1. K2HoMoO4(PO4) (space group Ibca): DFT-r2SCAN (remark: 4f moments left out) net moment 0.00 μB/formula unit
2. SrB<sub>2</sub>O<sub>4</sub> (space group #60): DFT-HSE06 net moment 0.00 μB/formula unit